Within r²SCAN+rVV10, Bi₃YLa₂ (I4/mmm) is found to have an E above hull of 22 meV/atom, an E_coh of 4.64 eV per atom, a D(E_F) of 0.10 per eV per atom, an unenhanced Sommerfeld coefficient γ of 1.38 mJ/(mol K²), a ρ of 7.92 g/cc and an E_form (SOC) of -1.218 eV per atom.

Within r2SCAN, Be₃Ru₂ (P4/mbm) is found to have an E above hull of 0.0 meV/atom, an E_coh of 5.22 eV per atom, a D(E_F) of 0.07 per eV per atom, an unenhanced Sommerfeld coefficient γ of 0.85 mJ/(mol K²) and a ρ of 7.67 g/cc.